First-principles data

eta-Zn2Mg (P63/mmc) / r2SCAN meta-GGA / calculated density: 5.36 g/cc / energy relative to the most stable decomposition products: -21 meV/atom / cohesive energy: 1.72 eV atom⁻¹ / density of states at the Fermi energy: 0.21 per eV per atom; vs experimental value: Zn2Mg (η', distorted Ni2In (B8_2) type, P21/m): density 4.34 g/cm³ (density from lattice constants, precipitate in Al-Zn-Mg alloy, electron diffraction)
glassy 68.8HfO2-25Al2O3-6.2ZrO2 (mol%) / r2SCAN+rVV10 (remark: a learned potential made the glass) / mass density (ρ): 7.182 g/cc / modulus of elasticity in tension: 146.480 GPa / average cation coordination number: 5.697 / bond length averaged over all bonds: 2.014 Å / energy of formation ΔEf: -3.522 eV atom⁻¹
MgBe2Te3 (Cmc21) / r2SCAN+rVV10 / calculated density: 4.57 g/cc / energy relative to the most stable decomposition products: 33 meV/atom / cohesive energy: 3.45 eV atom⁻¹
GaPHI (P3m1) / r2SCAN+rVV10 / calculated density: 4.17 g/cc / energy relative to the most stable decomposition products: 53 meV/atom / cohesive energy: 2.93 eV atom⁻¹
La2MgCu3 (P-3m1) / r2SCAN meta-GGA (remark: elastically unstable) / calculated density: 6.29 g/cc
non-crystalline Zr55Zn40Co5 / r2SCAN meta-GGA (remark: a learned potential made the glass) / mass density (ρ): 6.97 g/cc
non-crystalline Co83B17 / r2SCAN meta-GGA (remark: a learned potential made the glass; some cells are partly ordered) / mass density (ρ): 8.48 g/cc
Ga2TeF4 (P21/m) / r2SCAN+rVV10 / calculated density: 4.09 g/cc / energy relative to the most stable decomposition products: 88 meV/atom / cohesive energy: 3.98 eV atom⁻¹